Computed values

Formula; Symmetry; Case; Theory; Zero-phonon line for electron capture in charge state 0 [eV]; Structural relaxation energy after a defect of charge 0 captures an electron [eV]; Average vibrational quantum for electron capture by a centre of charge 0 [meV]; Huang–Rhys factor (lower bound) for electron capture in the 0 charge state; Configuration-coordinate crossing-point barrier for electron capture by the 0 charge state [eV]; Peak photon energy emitted if electron capture by the 0 charge state is radiative [eV]
α-quartz SiO2; P3221; N replacing O; r2SCAN with HSE06 band edges; 3.99; 1.24; 102; 12.2; 1.52; 2.75